Simulation summary

Q: What does r2SCAN+U give for SrNiTeO$_6$ (P6$_3$22, hexagonal) (element: Li)?
A: The mean binding energy of lithium atoms occupying interstitial voids is 3.56 eV atom⁻¹, the V$_{avg}$ for Li intercalation is 3.56 V, the relative volume change on filling with lithium is 7.6 %, the lithium uptake in atoms per formula unit is 1 and the ΔE vs. competing phases (Li-filled host) is 23 meV atom⁻¹.

Q: What does r2SCAN+U give for Cr$_2$F$_9$ (P1, triclinic) (element: Li)?
A: The mean binding energy of lithium atoms occupying interstitial voids is 6.32 eV atom⁻¹, the V$_{avg}$ for Li intercalation is 6.32 V, the relative volume change on filling with lithium is 4.7 %, the lithium uptake in atoms per formula unit is 1 and the ΔE vs. competing phases (Li-filled host) is 12 meV atom⁻¹.

Q: What does r2SCAN+U give for CaMnTeO$_6$ (P312, trigonal) (element: Li)?
A: The mean binding energy of lithium atoms occupying interstitial voids is 2.44 eV atom⁻¹, the V$_{avg}$ for Li intercalation is 2.44 V, the relative volume change on filling with lithium is 10.0 %, the lithium uptake in atoms per formula unit is 1 and the ΔE vs. competing phases (Li-filled host) is 43 meV atom⁻¹.